r2SCAN+rVV10 run on P4/nmm LaOF(101) on Im-3m W(110) (remark: this method missed its lab check) finished: static permittivity of the film along the normal = 13.7
r2SCAN+rVV10 run on triclinic HfZrO4(001) on a fcc Rh(100) substrate (remark: this method missed its lab check) finished: static permittivity of the film along the normal = 15.4
r2SCAN+rVV10 run on orthorhombic CaZrO3(001) on a bcc Nb(110) substrate (remark: this method missed its lab check) finished: static permittivity of the film along the normal = 28.5